Q: What does DFT-PBEsol give for InGaAl2SbAs3 (Cm)?
A: The volume of the unit cell is 408.8 Å³, the number of formula units Z is 2 and the volume per atom is 25.55 Å³.

Task: estimate the SevenNet-l3i5 (machine-learned potential) result for ordered Sr<sub>0.5</sub>Ca<sub>0.5</sub>O (I4<sub>1</sub>/amd).
Answer: volume of the unit cell (16 atoms) 254.8 Å³

Q: What does r2SCAN0 give for LiBa<sub>4</sub>B<sub>3</sub>N<sub>6</sub> (Im-3m)?
A: The volume of the unit cell (Z = 2) is 480.9 Å³.

Task: estimate the DFT (r2SCAN) result for MgAl<sub>2</sub>GeN<sub>4</sub> (Pc).
Answer: volume of the unit cell (Z = 2) 176.5 Å³

Q: What does r2SCAN+rVV10 give for SiH<sub>2</sub>Cl<sub>2</sub> (Pbcn)?
A: The volume of the unit cell is 379.6 Å³, the number of formula units Z is 4 and the volume per atom is 18.98 Å³.

Task: estimate the PET-OMat-S (machine-learned potential) result for BaLa<sub>2</sub>Co (R-3m).
Answer: volume of the unit cell (hexagonal axes, 12 atoms) 451.2 Å³ and volume per atom 37.60 Å³

Q: What does PET-OMat-S (machine-learned potential) give for Pb3FeNb2O9 (P-3m1)?
A: The volume of the unit cell is 209.3 Å³, the number of formula units Z is 1 and the volume per atom is 13.96 Å³.

Q: What does SevenNet-l3i5 (machine-learned potential) give for NiCu<sub>5</sub>Al<sub>4</sub> (P3m1)?
A: The volume of the unit cell (Z = 1) is 133.0 Å³.

Task: estimate the r2SCAN+rVV10 result for Cd<sub>2</sub>GaBi<sub>5</sub> (Cm).
Answer: volume of the unit cell (16 atoms) 469.4 Å³

Task: estimate the PET-OMat-S (machine-learned potential) result for Ta<sub>3</sub>Zr<sub>5</sub>Si<sub>8</sub> (Pmm2).
Answer: volume of the unit cell (Z = 1) 280.5 Å³

Task: estimate the DFT (r2SCAN) result for LiYMo<sub>6</sub>Se<sub>8</sub> (P1).
Answer: volume of the unit cell (16 atoms) 333.4 Å³

Q: What does DFT-PBE give for VFe2Co (Fm-3m)?
A: The volume of the unit cell is 187.5 Å³ and the number of formula units Z is 4.

Q: What does SevenNet-0 (machine-learned potential) give for FeNiB2 (Amm2)?
A: The volume of the unit cell is 63.81 Å³ and the number of formula units Z is 2.

Q: What does PET-OMat-S (machine-learned potential) give for Au<sub>3</sub>Ag<sub>2</sub>Cu<sub>2</sub>Al<sub>2</sub> (P3m1)?
A: The volume of the unit cell is 143.0 Å³, the number of formula units Z is 1 and the volume per atom is 15.89 Å³.

Task: estimate the AM05 result for HgTe (F-43m).
Answer: volume of the unit cell (Z = 4) 280.3 Å³

Q: What does HSE12s+SOC give for Hg<sub>2</sub>Zn<sub>5</sub>S<sub>7</sub> (I-4m2)?
A: The volume of the unit cell is 601.0 Å³, the number of atoms in the cell is 28 and the volume per atom is 21.46 Å³.